We ran r2SCAN+rVV10 on titanium tin platinum sulfide (TiSn2PtS8) in Cm (at the lattice parameters of TiSn2PtSe8) (remark: doubtful: the gap is so narrow that the bands may be crossed or inverted) and found that its calculated band gap is 0.09 eV. We ran HSE on HfZrMoCu in P4mm and found that its calculated band gap is 0.00 eV. We ran HSE on Mn2PtPdNi2 in P4/mmm (at 6 GPa) and found that its calculated band gap is 0.00 eV. We ran HSE on Li2Ba3V2O7Cl4 in C2/m and found that its calculated band gap is 4.54 eV. We ran MN12-SX on BeZn2Se2Te in P3m1 and found that its calculated band gap is 2.28 eV. When Mn3As2O8 in P-1 is calculated with evGW@r2SCAN (remark: not the ground state), the calculated band gap is 4.32 eV. We ran GW (G0W0@r2SCAN) on 1T-SnSe2 and found that its calculated band gap is 1.47 eV. As measured, SnSe2 (P-3m1) has a band gap of 1.02 eV. When barium platinum silicide (Ba2PtSi) in R3m is calculated with OFR2, the calculated band gap is 0.00 eV. We ran HSE on NiV3(PO4)6 in P1 and found that its calculated band gap is 1.89 eV. We ran HISS on BaPdSi3 in Fmm2 and found that its calculated band gap is 0.00 eV. We ran HSE on C11H12Cl2N6O in P-1 and found that its calculated band gap is 3.96 eV. When Au6InSn in Cmmm is calculated with r²SCAN, the calculated band gap is 0.00 eV. We ran HSE on Cs3Ca2PuCl9 in P-3m1 and found that its calculated band gap is 1.70 eV. When magnesium tin chloride (MgSnCl6) in P312 is calculated with HSE, the calculated band gap is 3.16 eV. We ran HSE on the (101) face of intermetallic SrNi4Sn2 in I4/mcm (13.7 Å thick film) and found that its calculated band gap is 0.00 eV. When Sr2ZrGeO6 in Fm-3m is calculated with HSE, the calculated band gap is 5.93 eV. We ran r2SCAN+rVV10 on KLiBiCl5 in C2/c and found that its calculated band gap is 3.71 eV. We ran HSE on tungsten aluminum indium sulfide (W2AlInS8) in C2/m (C2/m ordered phase, 100% dissimilar pairs) and found that its calculated band gap is 0.77 eV. When intermetallic MgVRhIr in P4mm is calculated with r²SCAN, the calculated band gap is 0.00 eV. When CsCl-type CsBr (biaxially strained by -2.4% in the (110) plane, cell otherwise fixed) is calculated with evGW0@r2SCAN, the calculated band gap is 7.42 eV. Experiment gives unstrained CsBr (Pm-3m) a band gap of 7.3 eV. When calcium bismuth oxide (Ca4Bi2O9) in P2_1/c is calculated with r²SCAN, the calculated band gap is 1.58 eV. We ran r²SCAN on parsonsite (Pb2UO2(PO4)2) and found that its calculated band gap is 2.12 eV. We ran HSE on intermetallic Sc3ZnAl2 in P4/mmm and found that its calculated band gap is 0.00 eV. We ran LDA on SrCuF4 in I4/mcm and found that its calculated band gap is 0.68 eV. We ran vdW-DF2 on HfSbS4 in C2/m and found that its calculated band gap is 0.00 eV. We ran HSE on Bi2Cu5B4O14 in P-1 and found that its calculated band gap is 3.65 eV. We ran HSE on Bi2Ge2S5 in P-3m1 and found that its calculated band gap is 0.98 eV. When calcium lutetium tungsten oxide (Ca2LuWO6) in C2/m is calculated with HSE, the calculated band gap is 0.00 eV. When Cs2HgB9Se9 in P-1 is calculated with HSE, the calculated band gap is 2.86 eV. We ran HSE on rubidium silicide (RbSi) in P-43n and found that its calculated band gap is 1.92 eV. When Ga4Al2P3As3 in P-4m2 (uniaxial strain ∥ [100]: +4.5%) is calculated with HSE, the calculated band gap is 1.68 eV. When the (110) face of intermetallic Sc4HfNi5 in P4/mmm (8.8 Å thick film) is calculated with r²SCAN, the calculated band gap is 0.00 eV.